Simulation summary

1. Ca2PdRh (P4/mmm): r²SCAN modulus of rigidity 24.9 GPa, Young's modulus 66.8 GPa, ν 0.34, crystal density 5.89 g/cc, bulk modulus 69.3 GPa, universal elastic anisotropy (AU) 0.59
2. C2GaHf4In (P-6m2): r²SCAN modulus of rigidity 105 GPa, Young's modulus 255 GPa, ν 0.21, crystal density 11.3 g/cc, bulk modulus 144 GPa, universal elastic anisotropy (AU) 0.05
3. Zn2Si2AsP3 (C2): r2SCAN+rVV10 modulus of rigidity 57 GPa, Young's modulus 141 GPa
4. Ba2GeO10Si3 (P21): r²SCAN modulus of rigidity 33 GPa, Young's modulus 83 GPa